Computed values

PbVO3Cl [Pnma, #62] was studied in PET-MAD-S 1.6 (machine-learned potential), where its cell volume (24 atoms) equals 386.1 Å³.